We ran r²SCAN on Bi2YF11 in Ibam, no. 72 and found that its nearest neighbours (Bi–F) is 2.10 Å and its nearest neighbours (Y–F) is 2.27 Å. We ran r²SCAN on Rb2PdTe3O12 in R-3m and found that its nearest neighbours (Te–O) is 1.89 Å, its nearest neighbours (Pd–O) is 1.99 Å and its nearest neighbours (Rb–O) is 2.99 Å. We ran r2SCAN+rVV10 on TlCsPo2 in I4/mcm, no. 140 and found that its nearest neighbours (Tl–Po) is 2.99 Å and its nearest neighbours (Cs–Cs) is 3.87 Å. When RuZr2Sc in Immm, no. 71 is calculated with r²SCAN, the nearest neighbours (Zr–Ru) is 2.67 Å and the nearest neighbours (Sc–Ru) is 2.98 Å. When Ga3PdSr3Ge2 in P-62m, no. 189 is calculated with r²SCAN, the nearest neighbours (Pd–Ga) is 2.81 Å, the nearest neighbours (Ga–Ge) is 2.88 Å and the nearest neighbours (Sr–Pd) is 3.03 Å. We ran r²SCAN on SnInY4O in Cmcm, no. 63 and found that its nearest neighbours (Y–O) is 2.31 Å, its nearest neighbours (Y–In) is 3.10 Å and its nearest neighbours (Y–Sn) is 3.25 Å. When Li15Ge4 in I-43d, no. 220 is calculated with r²SCAN, the nearest neighbours (Li–Ge) is 2.63 Å and the nearest neighbours (Li–Li) is 2.68 Å. We ran r²SCAN on SnCu3Pt4 in I4/mmm, no. 139 and found that its nearest neighbours (Pt–Cu) is 2.62 Å and its nearest neighbours (Pt–Sn) is 2.74 Å. When CrLa3S6 in Pnnm, no. 58 is calculated with r²SCAN, the nearest neighbours (Cr–S) is 2.36 Å and the nearest neighbours (La–S) is 2.86 Å. When Ba3V2O7 in I4/mmm is calculated with r2SCAN+U, the nearest neighbours (V–O) is 1.83 Å and the nearest neighbours (Ba–O) is 2.69 Å. When Na2CO3 in C2/m is calculated with r²SCAN, the nearest neighbours (C–O) is 1.29 Å and the nearest neighbours (Na–O) is 2.28 Å. When Bi2Pb2S5 in P-3m1, no. 164 is calculated with r2SCAN+rVV10, the nearest neighbours (Bi–S) is 2.73 Å and the nearest neighbours (Pb–S) is 2.94 Å.